DFT results

When InZrN<sub>2</sub> (P4/mmm) (lattice fixed to that of YZrN<sub>2</sub>) is calculated with PBEsol, the Debye temperature (elastic) is 435.6 K.
When Cu-site Cr (CrCu) in chalcopyrite CuAlTe<sub>2</sub> (1 out of 8) is calculated with HSE06, the calculated width of the largest electronic gap close to E<sub>F</sub> is 1.709 eV, the calculated HOMO-LUMO gap is 1.709 eV, the net μ<sub>spin</sub> per cell is 5 Bohr magnetons and the maximum local spin moment is 4.139 Bohr magnetons. As measured, undoped CuAlTe2 (I-42d) has a band gap of 2.06 eV.
When ScPdAu<sub>6</sub> (C2/m) is calculated with r2SCAN, the C11 is 194 GPa, the C12 is 139 GPa, the C13 is 117 GPa, the C22 is 176 GPa, the C23 is 125 GPa and the C33 is 204 GPa.
When EuHBr (P4/nmm) is calculated with r2SCAN, the G is 23.7 GPa, the Young's modulus is 58.8 GPa, the Poisson ratio (ν) is 0.24, the ρ is 6.21 g/cc, the bulk modulus −V(∂P/∂V) is 35.8 GPa and the universal anisotropy index (5G_V/G<sub>R</sub> + K<sub>V</sub>/K<sub>R</sub> − 6) is 1.2.
When AgNiCl4 (P2/m) is calculated with r²SCAN+U+rVV10, the electron effective mass along the b axis is 1.1 m₀, the c-axis electron effective mass is 1.8 m₀ and the electron effective mass perpendicular to the bc plane is 22 m₀.
When La<sub>2</sub>SiBC (P2<sub>1</sub>/m) is calculated with r2SCAN, the absorption cross section per particle volume (C<sub>abs</sub>/V) for a small sphere immersed in water, 400 to 700 nm is 17 μm²/μm³ and the absorption cross section per particle volume (C<sub>abs</sub>/V) for a small sphere immersed in water, 700 to 1350 nm is 7.4 μm²/μm³.
When Ta<sub>2</sub>NbCo<sub>3</sub>Si<sub>3</sub> (Pnma) is calculated with r2SCAN, the formation enthalpy is -0.68 eV atom⁻¹.
We ran HSE06 on Bi<sub>2</sub>SbAsS<sub>6</sub>Se<sub>2</sub> (P1) and found that its ρ is 4.287 g/cc, its average nearest-neighbour interatomic distance is 2.335 Å, its lattice constant a is 6.209 Å, its unit-cell parameter b is 7.050 Å, its c-axis length is 8.559 Å and its mean Bi-site bond distance (CN = 4) is 2.762 Å.